Calculated properties

Crystal & Space group & Theory & Remark & Result \\
\hline
monoclinic CsAs₃O₈ & C2/c & r²SCAN & - & elastic constant C46 -0.1 GPa \\
monoclinic Ge₃As₂P & C2/m & r2SCAN+rVV10 & - & elastic constant C44 24.3 GPa; elastic constant C55 23.1 GPa; elastic constant C66 36.4 GPa; elastic constant C15 18.6 GPa; elastic constant C25 9.7 GPa; elastic constant C35 19.9 GPa \\
orthorhombic cadmium selenite & Pnma & r²SCAN & - & elastic constant C44 52.5 GPa; elastic constant C55 34.2 GPa; elastic constant C66 23.3 GPa \\
SrIrF6 & P-1 & r²SCAN & - & elastic constant C45 5.3 GPa; elastic constant C46 4.2 GPa; elastic constant C56 10.0 GPa \\
monoclinic Ni₂Al₅ & C2/c & r²SCAN & - & elastic constant C44 82.2 GPa; elastic constant C55 77.9 GPa; elastic constant C66 39.8 GPa; elastic constant C15 13.7 GPa; elastic constant C25 1.1 GPa; elastic constant C35 19.1 GPa \\
thortveitite-type dimanganese diphosphate & - & r2SCAN+U & - & elastic constant C11 229 GPa; elastic constant C12 66.5 GPa; elastic constant C13 89.2 GPa; elastic constant C22 191 GPa; elastic constant C23 115 GPa; elastic constant C33 183 GPa \\
monoclinic Er₂Al₃Si₂ & C2/m & r²SCAN & - & elastic constant C46 1.4 GPa \\
Ca5YMg6 & Immm & r²SCAN & - & elastic constant C44 31.3 GPa; elastic constant C55 7.2 GPa; elastic constant C66 31.0 GPa \\
orthorhombic Mg₂(SeO₃)F₂ & Pnma & r²SCAN & - & elastic constant C44 52.3 GPa; elastic constant C55 49.4 GPa; elastic constant C66 56.6 GPa \\
rhombohedral Sc₄Ru₂CuZn & R-3m & r²SCAN & - & elastic constant C11 183 GPa; elastic constant C12 93.0 GPa; elastic constant C13 88.1 GPa; elastic constant C33 188 GPa; elastic constant C44 41.2 GPa; elastic constant C14 -6.3 GPa \\
orthorhombic Sr₄V₃O₁₀ & Immm & r2SCAN+U & - & elastic constant C44 84.3 GPa; elastic constant C55 79.1 GPa; elastic constant C66 107 GPa \\
Pd5Pt3 & R-3m & r²SCAN & - & elastic constant C11 318 GPa; elastic constant C12 174 GPa; elastic constant C13 155 GPa; elastic constant C33 321 GPa; elastic constant C44 52.7 GPa; elastic constant C14 21.6 GPa \\
elpasolite-type K₂LiFeF₆ & Fm-3m & r2SCAN+U & - & elastic constant C11 82.7 GPa; elastic constant C12 41.0 GPa; elastic constant C44 39.2 GPa \\
monoclinic In₆Ga₂Sn & C2/m & r²SCAN & elastically unstable & elastic constant C44 1.8 GPa; elastic constant C55 6.9 GPa; elastic constant C66 -0.5 GPa; elastic constant C15 -0.5 GPa; elastic constant C25 5.8 GPa; elastic constant C35 1.7 GPa \\
monoclinic NbAuGa & P2₁/m & r²SCAN & - & elastic constant C44 57.7 GPa; elastic constant C55 50.7 GPa; elastic constant C66 76.8 GPa; elastic constant C15 -0.8 GPa; elastic constant C25 7.5 GPa; elastic constant C35 -14.2 GPa \\
trigonal LaGa(PO₄)₂ & P-3 & r²SCAN & - & elastic constant C11 132 GPa; elastic constant C12 9.5 GPa; elastic constant C13 59.7 GPa; elastic constant C33 196 GPa; elastic constant C44 65.4 GPa; elastic constant C14 9.6 GPa \\
Ca2Zn6Sn3 & P-62m & r²SCAN & - & elastic constant C11 110 GPa; elastic constant C12 49.1 GPa; elastic constant C13 16.9 GPa; elastic constant C33 101 GPa; elastic constant C44 14.1 GPa \\
tetragonal HfRh₇As₂ & I4/mmm & r²SCAN & - & elastic constant C11 323 GPa; elastic constant C12 179 GPa; elastic constant C13 163 GPa; elastic constant C33 325 GPa; elastic constant C44 80.2 GPa; elastic constant C66 135 GPa \\
triclinic Mg₂VWO₆ & P1 & r2SCAN+U & - & elastic constant C11 322 GPa; elastic constant C12 139 GPa; elastic constant C13 118 GPa; elastic constant C22 304 GPa; elastic constant C23 133 GPa; elastic constant C33 295 GPa \\
PdPtSn & P21/m & r²SCAN & - & elastic constant C44 54.2 GPa; elastic constant C55 35.8 GPa; elastic constant C66 74.4 GPa; elastic constant C15 -14.7 GPa; elastic constant C25 -17.4 GPa; elastic constant C35 -27.9 GPa \\
hexagonal Mg₃FeAl₉Si₅ & P-62m & r²SCAN & - & elastic constant C11 190 GPa; elastic constant C12 65.4 GPa; elastic constant C13 30.8 GPa; elastic constant C33 184 GPa; elastic constant C44 37.0 GPa \\
tetragonal Ca₂MgPt₃Si₄ & P-4m2 & r²SCAN & - & elastic constant C11 172 GPa; elastic constant C12 66.5 GPa; elastic constant C13 99.7 GPa; elastic constant C33 186 GPa; elastic constant C44 50.8 GPa; elastic constant C66 33.3 GPa \\
monoclinic Lu₂MoO₆ & C2/c & r²SCAN & - & elastic constant C11 226 GPa; elastic constant C12 83.5 GPa; elastic constant C13 101 GPa; elastic constant C22 227 GPa; elastic constant C23 83.7 GPa; elastic constant C33 265 GPa \\
InMoOF2 & P4/mmm & r2SCAN+U & - & elastic constant C11 205 GPa; elastic constant C12 41.2 GPa; elastic constant C13 57.9 GPa; elastic constant C33 286 GPa; elastic constant C44 32.0 GPa; elastic constant C66 13.3 GPa \\
orthorhombic ordered TaW₀.₂₅Mo₀.₇₅ & Pmmm & r²SCAN & - & elastic constant C11 385 GPa; elastic constant C12 172 GPa; elastic constant C13 172 GPa; elastic constant C22 344 GPa; elastic constant C23 216 GPa; elastic constant C33 345 GPa \\
monoclinic KH₄C₂PO₆ & P2₁ & r²SCAN & - & elastic constant C46 -2.1 GPa \\
tetragonal CaCoRuGe₂ & I-4m2 & r²SCAN & - & elastic constant C11 189 GPa; elastic constant C12 73.5 GPa; elastic constant C13 73.9 GPa; elastic constant C33 132 GPa; elastic constant C44 58.1 GPa; elastic constant C66 74.9 GPa \\
monoclinic K₂SrVB₅O₁₂ & P2₁ & r²SCAN & - & elastic constant C46 3.6 GPa \\
V3PdN & Pm-3m & r²SCAN & - & elastic constant C11 410 GPa; elastic constant C12 106 GPa; elastic constant C44 113 GPa \\
orthorhombic ordered CuGe₀.₇₅Si₀.₂₅O₃ & Pmm2 & r2SCAN+rVV10 & - & elastic constant C11 351 GPa; elastic constant C12 30.1 GPa; elastic constant C13 38.4 GPa; elastic constant C22 48.7 GPa; elastic constant C23 43.4 GPa; elastic constant C33 72.3 GPa \\
La2Pd6Si & Immm & r²SCAN & elastically unstable & elastic constant C11 152 GPa; elastic constant C12 128 GPa; elastic constant C13 90.5 GPa; elastic constant C22 152 GPa; elastic constant C23 96.3 GPa; elastic constant C33 184 GPa \\
Hf4Ru3Rh & I4/mmm & r²SCAN & - & elastic constant C11 314 GPa; elastic constant C12 156 GPa; elastic constant C13 138 GPa; elastic constant C33 332 GPa; elastic constant C44 78.4 GPa; elastic constant C66 86.0 GPa \\